Computed values

* FePt2Pd [P4/mmm]: r²SCAN (remark: not the ground state) unit cell volume (Z = 1) 58.35 Å³, volume per atom 14.59 Å³
* Na2ZnSiTe4 [I-4]: DFT-LDA unit cell volume (Z = 2) 492.6 Å³